DFT results

CaSnF6 (space group Fm-3m), Ga-on-Sn substitution, substitution level 1/4 / DFT-r2SCAN / substitution energy 3.46 eV
chalcopyrite CdGeP2 (space group I-42d), Si substituting for Cd, 1 in 10 / DFT-HSE06 (remark: doubtful: it includes the strain energy of another functional's geometry) / substitution energy 2.44 eV
V3Cr5 (space group Im-3m), Co-on-Cr substitution (next to 8 Cr), substitution level 1/20 / DFT (LDA) (remark: doubtful: it includes the strain energy of another functional's geometry) / substitution energy 0.27 eV
CaIn2Ge2 (space group P-3m1), La-on-Ca substitution, substitution level 1/6 / PET-OMat-S (machine-learned potential) / substitution energy -0.60 eV
HfTe5 (space group Cmcm), Sc-on-Hf substitution, substitution level 1/6 / DFT-r2SCAN (remark: doubtful: it includes the strain energy of another functional's geometry) / substitution energy -0.44 eV
D019 Fe3Sn (space group P63/mmc), Cr-on-Fe substitution, substitution level 1/18 / DFT-PBEsol / substitution energy 0.48 eV
half-Heusler TiPtGe (space group F-43m), Ru-on-Ge substitution, substitution level 1/8 / vdW-DF2 / substitution energy 2.67 eV
cubic Laves phase TaCr2, Cd-on-Ta substitution, substitution level 1/8 / r²SCAN+SOC / substitution energy 1.83 eV
Al5P4Sb (space group Cm), Zn-on-Al substitution (site 5 of 5), substitution level 1/25 / PET-OMAD-S (machine-learned potential) / substitution energy 0.50 eV
HfZr4N4 (space group I4/m), Bi-on-Hf substitution, substitution level 1/4 / DFT-PBEsol / substitution energy 4.68 eV
akimotoite (MgSiO3) (space group R-3), Be-on-Si substitution, substitution level 1/14 / DFT-HSE06 / substitution energy 6.62 eV
W2FeB2 (space group P4/mbm), Cu-on-Fe substitution, substitution level 1/6 / MS-PBEl (remark: doubtful: it includes the strain energy of another functional's geometry) / substitution energy 1.24 eV
Ge9Si5 (space group Cm), P-on-Ge substitution (site 2 of 9), substitution level 1/27 / PET-MAD-S 1.6 (machine-learned potential) / substitution energy 0.38 eV
MgHg3ZnTe5 (space group Cm), I-on-Te substitution (site 3 of 5), substitution level 1/15 / DFT-HSE06 (remark: doubtful: it includes the strain energy of another functional's geometry) / substitution energy 0.83 eV
GeGa2O4 (space group Ama2), N-on-O substitution (site 1 of 3), substitution level 1/24 / DFT-r2SCAN / substitution energy 4.53 eV
wolframite-type NiMoO4 (space group P2/c), Hf-on-Ni substitution, substitution level 1/4 / r²SCAN+rVV10 (remark: not the ground state) / substitution energy -5.63 eV
AsP3 (space group R3m), Si-on-As substitution, substitution level 1/16 / rVV10 / substitution energy 0.09 eV
Zr3GeO8 (space group I-42m), Li substituting for Ge, 1 in 4 / DFT-r2SCAN / substitution energy 7.18 eV
Li2BaSiSSe3 (space group Cm), Cl-on-Se substitution (site 1 of 2), substitution level 1/12 / AM05 (remark: doubtful: it includes the strain energy of another functional's geometry) / substitution energy 0.73 eV
Zr2Ti3Ni2 (space group C2/m), Au substituting for Ni, 1 in 8 / DFT-PBEsol / substitution energy 0.00 eV
Mg2Si2P3As (space group C2), Te-on-P substitution (site 2 of 2), substitution level 1/12 / DFT (LDA) (remark: doubtful: it includes the strain energy of another functional's geometry) / substitution energy 1.28 eV
Pt2Si (space group P31m), Co-on-Pt substitution (4-fold site), substitution level 1/18 / r²SCAN-L (remark: doubtful: it includes the strain energy of another functional's geometry) / substitution energy 0.41 eV
α′-Ag3In (space group Pm-3m), Pd substituting for In, 1 in 8 / DFT-HSE06 (remark: doubtful) / substitution energy -0.37 eV
GeS2 (space group P42/nmc), Te-on-S substitution, substitution level 1/16 / DFT (LDA) / substitution energy 1.08 eV
Mg2La3In (space group C2/m), Ge substituting for In, 1 in 4 / DFT (LDA) (remark: doubtful: it includes the strain energy of another functional's geometry) / substitution energy -0.39 eV
CV2 (space group P-3m1), Cd substituting for V, 1 in 18 / DFT-HSE06 / substitution energy 4.02 eV
ilmenite NiTiO3 (space group R-3), Mg substituting for Ni, 1 in 8 / DFT-HSE06 (remark: not the ground state; doubtful: it includes the strain energy of another functional's geometry) / substitution energy -2.87 eV
Nb3WMo2Co7 (space group R3m), Ag-on-Mo substitution (8-fold site), substitution level 1/8 / DFT-r2SCAN (remark: doubtful: it includes the strain energy of another functional's geometry) / substitution energy 0.42 eV
1T-HfS2, Rh-on-Hf substitution, substitution level 1/9 / rVV10 / substitution energy 4.44 eV
TiPt2S5Se (space group P3m1), As substituting for Se, 1 in 4 / r²SCAN+D3(BJ)-ATM+SOC / substitution energy 1.75 eV
HfRh4Zn2Al (space group P4/mmm), In substituting for Al, 1 in 4 / DFT-r2SCAN / substitution energy 1.39 eV
NaBaAgSnSe4 (space group I-4), Ca-on-Na substitution, substitution level 1/4 / DFT-r2SCAN / substitution energy -0.29 eV